Computed values

crystal; symmetry; case; theory; result
Cs2TiCl2F4; C2/m; -; r2SCAN+rVV10; ΔHf -3.1 eV atom⁻¹
TiZrHfN; Cm; 2 + 2 superlattice; PBEsol; ΔHf -1.0 eV atom⁻¹
Mg3BeP2N6; P1; -; PBEsol; ΔHf -1.1 eV atom⁻¹
C36 Zn2Nb; P63/mmc; -; r2SCAN; net magnetic moment μ 0.0 μ_B/atom
Be2Ni3Si2; R3m; -; r2SCAN; "CIELAB lightness 77; CIELAB a* 5; b* value 17; CIELAB chroma C* 18"
Zn11NiSc; C2/m; -; r2SCAN; "unscreened plasma frequency 5.04 eV; √⟨v_F²⟩ 5.99 ×10⁵ m/s; ρ0λ product 12.5 ×10⁻¹⁶ Ω m²; ωp,min 4.82 eV; maximum Drude plasma frequency 5.40 eV; ρλ along the most favorable axis 11.5 ×10⁻¹⁶ Ω m²"
GaGe4V20S40; I-4; -; HSE06; computed energy band gap 0.9 eV
La4AsTe3; R-3m; -; PET-OMat-S (machine-learned potential); ΔHf -1.6 eV atom⁻¹